Computed values

When V3PtC in Pm-3m is calculated with r2SCAN, the V-3d N(E$_{F}$) per eV per V atom is 0.78, the Pt-5d N(E$_{F}$) per eV per Pt atom is 0.30 and the C-2p N(E$_{F}$) per eV per C atom is 0.044. We ran r2SCAN on HfIn$_{2}$O$_{8}$Te in Cmmm and found that its average electron effective mass is 0.35 m0. We ran PET-OMat-S (machine-learned potential) on Ag$_{2}$GeHgSe$_{2}$Te$_{2}$ in P1 (P1 configuration, 50% heteroatomic pairs) and found that its shear sound speed (polycrystalline) is 1.168 km s⁻¹ and its Debye temperature from elastic constants is 124.7 K. We ran r2SCAN+SOC on FeMnV$_{2}$ in P4/mmm and found that its V orbital moment for magnetization along the c axis is -0.026 μ_B and its μ$_{orb}$ of V (spins ∥ a) is -0.026 μ_B. When Li16Fe8B7CO32 in C2 is calculated with HSE06 (remark: the magnetic order is undecided), the net magnetic moment μ is 0.0 μB per atom. We ran r2SCAN+rVV10 on BrF$_{2}$ in P1 and found that its volume is 19 Å^3/atom. We ran r2SCAN on AsSe$_{2}$Zr$_{6}$ in Pnnm and found that its minimum zirconium–arsenic bond distance d$_{min}$ is 2.73 Å and its minimum zirconium–selenium bond distance d$_{min}$ is 2.73 Å. When AgRhS2 in R-3m is calculated with HISS, the lowest optical phonon frequency at Γ (imaginary shown as negative) is 68.22 cm^-1. When a two-dimensional crystal of BrPoSb in P3m1 (2 layers thick) is calculated with rVV10, the cleaving energy is 0.6 J/m2. We ran r2SCAN+rVV10 on Gd$_{2}$BiO$_{2}$(103)/SrGd$_{2}$O$_{4}$(001) (remark: this method failed a lab check: work of separation) and found that its separation work is 1.36 J/m2. When Se incorporated on the Te sublattice (next to 1 Sn, 1 Ti and 1 Zr) in SnTe$_{8}$TiZr$_{2}$ in P2/m (substituted fraction x = 1/16) is calculated with r2SCAN+D3(BJ), the near-Fermi-level density of states (DOS, window half-width ≈ 0.4 eV) is 0.386 states/eV per atom. When Br$_{3}$Hg$_{2}$Te in P2$_{1}$/c is calculated with r2SCAN+rVV10, the average electron effective mass is 0.80 m0.